First-principles data

We ran r2SCAN+U on Ba2Fe2O5 (dibarium ferrite) (Imma) and found that its shear modulus is 54.1 GPa, its Young's modulus is 140 GPa, its Poisson ratio is 0.29, its density is 5.85 g/cm³, its hydrostatic bulk modulus is 113 GPa and its universal anisotropy index is 0.40.
We ran r2SCAN+rVV10 on RbPrS2 (R-3m) and found that its electron density of states mass is 1.4 m_e, its effective density of conduction states at 300 K is 4e+19 per cm³, its distance to the next conduction band is 2.45 eV, its hole mass is 0.96 m_e, its hole density of states mass is 1.8 m_e and its effective density of valence states at 300 K is 6.3e+19 per cm³.
When DyZnAl (P63/mmc) is calculated with r2SCAN, the nearest neighbours (Zn–Al) is 2.56 Å and the nearest neighbours (Dy–Zn) is 3.13 Å.
We ran r2SCAN+rVV10 shifted to the HSE06 gap on As2 Cs1 Na1 Pd1 (Cmcm) and found that its theoretical onset above band gap is 0.10 eV, its onset of direct absorption at 10 per μm is 1.58 eV, its direct absorption at 589 nm is 41 per μm and its efficiency of an ideal solar cell 0.5 μm thick by direct absorption is 30.0 %.
When Cu2 Ru1 S3 (Cc) is calculated with r2SCAN+rVV10, the volume is 17 Å³ per atom.
We ran r2SCAN on the (101) surface plane of Co1 O4 Pd1 Zn1 (Imma) (terminated by half a layer of Co over Zn, from the bulk band edges) and found that its surface ionization energy is 4.4 eV.
When Heusler Ni2ZrAl is calculated with r2SCAN, the electron phonon coupling lambda is 1.04, the three lowest branches share of lambda is 77 %, the superconducting temperature is 6.3 K, the superconducting temperature anisotropic is 6.6 K, the superconducting temperature by McMillan's formula is 6.4 K and the superconducting temperature by Allen and Dynes formula is 6.9 K.
When LaRuIr2Al4 (R-3m) is calculated with r2SCAN, the quadrupole coupling size (Ru) is 25.2 MHz and the highest NQR line (Ru) is 7.55 MHz.
When O3-NaCoO2 (R-3m) (at 300 K) is calculated with r2SCAN+U, the median speed (heat carriers along the best direction) is 3.5 km/s and the median lifetime (heat carriers along the best direction) is 9.3 ps.
When Cu2 Zn1 Zr1 (P63/mmc) is calculated with r2SCAN, the reflectance (450 nm) is 47 %, the reflectance (550 nm) is 49 %, the reflectance (633 nm) is 44 % and the reflectance (650 nm) is 43 %.
When LaMg2Zn2Sn2 (R-3m) is calculated with r2SCAN, the plasma frequency is 4.35 eV, the rms Fermi velocity is 7.97 ×10⁵ m/s, the resistivity times mean free path is 22.6 ×10⁻¹⁶ Ω m², the lowest plasma frequency is 2.63 eV, the highest plasma frequency is 4.99 eV and the resistivity times mean free path along best axis is 17.8 ×10⁻¹⁶ Ω m².
We ran rev-vdW-DF2 on Sn8SSe3Te4 (R-3m) (on the lattice of Pb8SSe3Te4) (remark: doubtful: the gap is so narrow that the bands may be crossed or inverted) and found that its theoretical smallest direct gap is 0.033 eV.
When BaCO3 (barium carbonate) (R3m) is calculated with HSEsol, the theoretical band gap is 6.3 eV.
We ran r2SCAN on Sr2Au3CuGa4 (C222) and found that its density of states within about 0.4 eV of the Fermi level is 0.436 states/eV per atom.
We ran r2SCAN+D3(BJ) on As5 S3 Sb1 Se6 (Cm) (+3% [100] uniaxial strain, lateral dimensions fixed) and found that its mean electron mass is 0.19 electron masses.
When BaTeO3 (barium tellurite) (P21/c) is calculated with r2SCAN, the field gradient Vzz (Ba) is -9.07 ×10²¹ V/m², the field gradient's asymmetry (Ba) is 0.33, the quadrupole coupling size (Ba) is 51.8 MHz, the highest NQR line (Ba) is 26.4 MHz, the field gradient Vzz (Te) is -42.9 ×10²¹ V/m² and the field gradient's asymmetry (Te) is 0.13.